{"formula": "Ba₂CuMgO₂SeF", "sg": "No. 129", "case": "(001) face", "xc": "r²SCAN+rVV10", "surface ionization energy (IE) calculated with a semilocal XC functional [eV]": 1.59, "surface χ (semilocal DFT) [eV]": -0.31}
{"formula": "MnSi₂", "sg": "No. 123", "xc": "GGA-PBEsol", "remark": "doubtful: differences from other cells or methods may come from unequal k-meshes, smearings or other settings", "frequency of the lowest Γ-point optical mode (negative values denote imaginary frequencies) [cm^-1]": 235.9}
{"formula": "La2RhAuCd4", "sg": "Amm2", "xc": "r²SCAN", "electronic density of states N(EF) with SO coupling [per eV per atom]": 0.42}
{"formula": "P4/mbm Nb3Si2(100) on Fm-3m NbN(100)", "xc": "r²SCAN+rVV10", "work of interfacial separation [J m-2]": 2.90, "shortest interatomic distance across the interface [Å]": 2.13, "ΔΦ (Nb₃Si₂ relative to NbN) [eV]": 0.523}